Simulation summary

With r²SCAN, we obtain for cubic CuIn$_2$S$_4$ (Fd-3m, #227) an energy above hull of 66 meV/atom, a cohesive energy of 3.51 eV/atom, a states at Fermi level of 0.63 per eV per atom, an unenhanced Sommerfeld coefficient of 10.36 mJ/(mol K²) and a density of 4.81 g/cm³.

Calculations on hexagonal LaTiGe$_3$ (P6$_3$/mmc, #194) with r²SCAN yield a vibrational entropy (50 K) of 15.0 J/(mol K), a vibrational entropy (100 K) of 54.5 J/(mol K), a vibrational entropy (200 K) of 121.5 J/(mol K), a vibrational entropy (298 K) of 167.0 J/(mol K), a vibrational entropy (600 K) of 251.5 J/(mol K) and a vibrational entropy (1000 K) of 314.5 J/(mol K).

With PBEsol+DMFT at 600 K with a fixed double counting, we obtain for monoclinic CoTaTe$_2$ (P2$_1$/c, #14) a magnetic ions' share of the states at the poorer edge of the gap by DMFT, taken as 0 if there is no gap or a wide band sets it of 0.00 % and an electronic heat capacity coefficient by DMFT of 7.32 mJ/(mol K²).

Calculations on AgBS2 (R3c) with r²SCAN yield an isochoric heat capacity (50 K) of 30.0 J/(mol K), an isochoric heat capacity (100 K) of 48.0 J/(mol K), an isochoric heat capacity (200 K) of 68.4 J/(mol K), an isochoric heat capacity (298 K) of 78.8 J/(mol K), an isochoric heat capacity (600 K) of 92.4 J/(mol K) and an isochoric heat capacity (1000 K) of 96.8 J/(mol K).

With PBEsol+DMFT, we obtain for MgNiP (P63/mmc) an electronic heat capacity coefficient γ of 4.629 mJ/(mol K²).

With PBEsol+DMFT, we obtain for the (001) surface of CoGa2Al6 (Immm) (6.2 Å film) an electronic heat capacity coefficient γ of 9.270 mJ/(mol K²).

With r²SCAN, we obtain for trigonal Sr$_3$Ga$_2$NbO$_9$ (P-3m1, #164) an energy above hull of 57 meV/atom, a cohesive energy of 5.58 eV/atom, a states at Fermi level of 0.21 per eV per atom, an unenhanced Sommerfeld coefficient of 7.2 mJ/(mol K²) and a density of 5.81 g/cm³.

Calculations on orthorhombic Hf$_3$ZrCN$_3$ (Pmmm, #47) with PBEsol yield a lowest optical phonon at the zone centre (negative if imaginary) of 122.3 cm⁻¹, a mean linear thermal expansion coefficient at 300 K of 5.843 10⁻⁶/K, a mean Grüneisen parameter at 300 K of 1.748, a heat capacity at constant pressure at 300 K of 157.76 J/(mol K) and an entropy at 298.15 K of 163.60 J/(mol K).

Calculations on monoclinic YRuIn (P2$_1$/m, #11) with r²SCAN yield an energy above hull of 61 meV/atom, a cohesive energy of 4.68 eV/atom, a states at Fermi level of 0.61 per eV per atom, an unenhanced Sommerfeld coefficient of 4.32 mJ/(mol K²) and a density of 8.00 g/cm³.

Calculations on tetragonal Ga$_2$TeSe$_4$ (I4/m, #87) with r2SCAN+rVV10 yield an isochoric heat capacity (50 K) of 65.1 J/(mol K), an isochoric heat capacity (100 K) of 120.4 J/(mol K), an isochoric heat capacity (200 K) of 156.8 J/(mol K), an isochoric heat capacity (298 K) of 165.9 J/(mol K), an isochoric heat capacity (600 K) of 172.2 J/(mol K) and an isochoric heat capacity (1000 K) of 173.6 J/(mol K).

Calculations on monoclinic Sr$_6$Sb$_2$AsSe (P2$_1$/c, #14) with r2SCAN+rVV10 yield an energy above hull of 112 meV/atom, a cohesive energy of 3.68 eV/atom, a states at Fermi level of 0.20 per eV per atom, an unenhanced Sommerfeld coefficient of 4.8 mJ/(mol K²), a density of 4.17 g/cm³ and a formation energy with spin-orbit coupling of -1.383 eV/atom.

Calculations on orthorhombic La$_2$PdGe$_3$ (Imm2, #44) with r²SCAN yield an energy above hull of 28 meV/atom, a cohesive energy of 4.88 eV/atom, a states at Fermi level of 0.38 per eV per atom, an unenhanced Sommerfeld coefficient of 5.34 mJ/(mol K²) and a density of 7.18 g/cm³.

Calculations on rhombohedral LaMgPdCu (R3m, #160) with r²SCAN yield an energy above hull of 51 meV/atom, a cohesive energy of 3.87 eV/atom, a states at Fermi level of 0.53 per eV per atom, an unenhanced Sommerfeld coefficient of 5.00 mJ/(mol K²) and a density of 6.43 g/cm³.

With r²SCAN, we obtain for monoclinic La$_6$NiPt$_2$ (P2$_1$/c, #14) an energy above hull of 39 meV/atom, a cohesive energy of 5.05 eV/atom, a states at Fermi level of 0.92 per eV per atom, an unenhanced Sommerfeld coefficient of 19.44 mJ/(mol K²), a density of 7.74 g/cm³ and a formation energy with spin-orbit coupling of -0.637 eV/atom.

Calculations on monoclinic ZrCoSi (P2$_1$/m, #11) with PBEsol+DMFT yield an electronic heat capacity coefficient γ of 8.667 mJ/(mol K²).

With r²SCAN, we obtain for monoclinic Ba$_8$PdAg$_2$Au (P2/m, #10) an energy above hull of 29 meV/atom, a cohesive energy of 2.79 eV/atom, a states at Fermi level of 0.86 per eV per atom, an unenhanced Sommerfeld coefficient of 24.4 mJ/(mol K²), a density of 4.53 g/cm³ and a formation energy with spin-orbit coupling of -0.321 eV/atom.